DFT results

With WC, we obtain for NbP (space group No. 225) a unit cell volume (8 atoms) of 128.2 Å³ and a volume per atom of 16.02 Å³.
Calculations on SnAsO₃ (space group No. 225) with AM05 yield a volume of the unit cell (Z = 8) of 487.6 Å³.
With r2SCAN meta-GGA, we obtain for SrRaSTe (space group No. 160) a volume of the conventional unit cell (hexagonal axes, 12 atoms) of 442.4 Å³.
With MACE-MPA-0 (machine-learned potential), we obtain for CeNi4Ge (space group Cmmm) a cell volume V (Z = 2) of 171.1 Å³ and a volume per atom of 14.26 Å³.